First-principles data

We ran r²SCAN on In5CuNiLa (#44) and found that its dNN(Ni–In) is 2.54 Å, its dNN(Cu–In) is 2.57 Å and its dNN(La–Cu) is 3.39 Å.
We ran r²SCAN on Sr2NiZn6Ga (R-3m) and found that its free-carrier plasma frequency is 3.04 eV, its vF,rms is 3.99 ×10⁵ m/s, its resistivity–mean free path product (ρλ) is 22.5 ×10⁻¹⁶ Ω m², its lowest free-carrier plasma energy is 2.85 eV, its maximum plasma energy ħω_p is 3.13 eV and its product of bulk resistivity and mean free path (ρ0λ) along the optimal axis is 21.4 ×10⁻¹⁶ Ω m².
When VHf2Mg2N5 (#12) (double counting: fixed, bands: pbesol, kelvin: 600) is calculated with PBEsol+DMFT at 600 K with a fixed double counting, paramagnetic, the paramagnetic DMFT band gap is 0.0 eV, the largest long-time local moment (z component, paramagnetic DMFT) is 1.28 Bohr magnetons and the largest unscreened (instantaneous) local moment along one axis within DMFT is 2.04 Bohr magnetons.
When NpAg3I2Br6 (#12) is calculated with r²SCAN+rVV10, the density of states at the Fermi level with spin-orbit coupling is 0.45 per eV per atom.
When Mg7Ag2Zn2 (Imm2) is calculated with r²SCAN, the imaginary part of the interband dielectric function at 0.5 eV is 142, the imaginary part of the interband dielectric function at 0.75 eV is 86, the imaginary part of the interband dielectric function at 1 eV is 49, the imaginary part of the interband dielectric function at 1.25 eV is 33, the imaginary part of the interband dielectric function at 1.5 eV is 28 and the imaginary part of the interband dielectric function at 2 eV is 15.
We ran r²SCAN+rVV10 on PdAg3Br7 (#8) and found that its occupation n_4d per Ag atom is 9.9, its occupied Ag 4d band center relative to the valence band maximum is -2.35 eV, its occupation n_4d per Pd atom is 8.6, its occupied Pd 4d band center relative to the valence band maximum is -3.90 eV, its occupation n_4p per Br atom is 5.3 and its occupied Br 4p band center relative to the valence band maximum is -2.45 eV.
We ran r²SCAN on φ-In2Ag and found that its Re εr at 633 nm wavelength is -31 and its imaginary part of the dielectric function at 633 nm is 20.
When InMg5Sc2 (#38) is calculated with r²SCAN, the modulus of elasticity in shear is 27.3 GPa, the Young's modulus (Y) is 69.4 GPa, the ν is 0.27, the ρ is 3.03 g/cm3, the bulk modulus (K) is 50.6 GPa and the AU is 0.64.